At the PET-OMat-S (machine-learned potential) level, Cr₈Al [I4/mmm] shows a volume of the conventional unit cell (18 atoms) of 213.1 Å³.

At the r2SCAN+U level, Li₂CrSnF₆ [P1] shows a volume of the conventional unit cell of 130.8 Å³ and a number of atoms in the cell of 10.

At the r2SCAN+U level, TiF2 [Fm-3m] shows a volume of the conventional unit cell of 137.5 Å³, a number of formula units Z of 4 and a volume per atom of 11.46 Å³.

At the r2SCAN+rVV10 level, SnO (tin(II) oxide) [P31c] shows a volume of the conventional unit cell (Z = 16) of 565.8 Å³.